DFT results

We ran r²SCAN on Sr₃IrIn₃ (C2/m) and found that its Fermi-level DOS projected onto Sr 4d orbitals (per eV per Sr atom) is 0.41, its Fermi-level DOS projected onto Ir 5d orbitals (per eV per Ir atom) is 0.55, its Fermi-level DOS projected onto In 5s orbitals (per eV per In atom) is 0.039 and its Fermi-level DOS projected onto In 5p orbitals (per eV per In atom) is 0.66.